1. MgAg2Zn9 (P6/mmm): DFT-r2SCAN ε1 at 633 nm -24, imaginary part of the dielectric function at 633 nm 30
2. Sn3Sb2As (I4/mmm): r²SCAN+rVV10 ε1 at 633 nm -34, imaginary part of the dielectric function at 633 nm 31
3. BaNiSn2 (R-3m): DFT-r2SCAN ε1 at 633 nm 3.9, imaginary part of the dielectric function at 633 nm 8.4
4. Y2NiGa10 (I4/mmm): DFT-r2SCAN ε1 at 633 nm 2.7, imaginary part of the dielectric function at 633 nm 37
5. CaRhGa₂ (Cmcm, no. 63): DFT-r2SCAN ε1 at 633 nm -6.7, imaginary part of the dielectric function at 633 nm 9.0
6. La₂NiPdP₂ (P6̄m2, no. 187): DFT-r2SCAN ε1 at 633 nm 8.3, imaginary part of the dielectric function at 633 nm 12
7. Fe₂MnGa (Immm, no. 71): DFT-r2SCAN ε1 at 633 nm -3.4, imaginary part of the dielectric function at 633 nm 15
8. Zr₂NiP₂ (P6₃/mmc, no. 194): DFT-r2SCAN ε1 at 633 nm 6.8, imaginary part of the dielectric function at 633 nm 22